{"formula": "BaSr2PbSb2O", "sg": "I4mm, tetragonal", "xc": "r²SCAN0+SOC", "unit cell volume [Å³]": 432.6, "number of formula units Z": 2}